r²SCAN gives the 189Os Mössbauer spectrum of KOsTeO6 (P312) an Os IS (vs. 189Ir source) of -0.17 mm/s.

r²SCAN+rVV10 gives 189Os Mössbauer spectroscopy of monoclinic OsAgCsCl₆ (C2) an Os IS (vs. 189Ir source) of 1.00 mm/s.

r²SCAN gives 189Os Mössbauer spectroscopy of rhombohedral OsSr₃LiO₆ (R-3c) an Os IS (vs. 189Ir source) of -0.25 mm/s.

r²SCAN+rVV10 gives the 189Os Mössbauer spectrum of C7H5ClO2Os (P21/c) an Os IS (vs. 189Ir source) of 0.44 mm/s.

r²SCAN predicts that 189Os Mössbauer spectroscopy of hexagonal OsSr₃N₃ (P6₃/m) has an Os IS (vs. 189Ir source) of -2.18 mm/s.